Crystal; Symmetry; Theory; Result
HfZrTa2Ge2; I4mm; optB86b-vdW; "conventional cell volume 219.8 Å³; number of atoms in the cell 12"
Ga4B3N7; R3m; r²SCAN; "conventional cell volume (hexagonal axes) 378.7 Å³; number of atoms in the cell 42"
Na2TiTeO6; R-3; r²SCAN; conventional cell volume (hexagonal axes, Z = 6) 742.2 Å³
Ti2SiSbTe2; P-4m2; rVV10; conventional cell volume (6 atoms) 128.7 Å³
InB4AsPSb3; P1; GGA-PBEsol; "conventional cell volume 177.6 Å³; number of formula units Z 1"
CaZn7Ta8O28; C2; r2SCANh; conventional cell volume (Z = 2) 1167 Å³
Sc10Zr5Ru10Ag9Si; I4; r²SCAN; "conventional cell volume 1226 Å³; number of atoms in the cell 70"
InSiCN; P3m1; r²SCAN; "conventional cell volume 50.45 Å³; number of atoms in the cell 4"